compound & space group & method & result \\
\hline
Ti3O3N2 & C2/m & HSE06 hybrid DFT & volume of the conventional unit cell (32 atoms) 360.3 Å³ \\
TaAl2W3 & P4/mmm & OFR2 & unit-cell volume (6 atoms) 93.56 Å³; volume per atom 15.59 Å³ \\
alpha-cristobalite GeO2 & P41212 & DFT (PBE) & unit cell volume 189.4 Å³; number of atoms in the cell 12; volume per atom 15.78 Å³ \\
Ra5SrO6 & C2/m & r2SCAN meta-GGA & unit-cell volume (Z = 2) 537.4 Å³; volume per atom 22.39 Å³ \\
ZnCd2MgS4 & No. 121 & r2SCAN meta-GGA & cell volume V (16 atoms) 369.4 Å³ \\
rock-salt CaO & Fm-3m & DFT (PBE) & volume of the conventional unit cell (8 atoms) 112.7 Å³; volume per atom 14.09 Å³ \\
chalcopyrite MgSiN2 & - & r2SCAN meta-GGA & conventional cell volume 168.6 Å³; number of formula units Z 4; volume per atom 10.54 Å³ \\
Pd8Ni3Pt & P1 & SevenNet-l3i5 (machine-learned potential) & conventional cell volume (Z = 1) 173.9 Å³ \\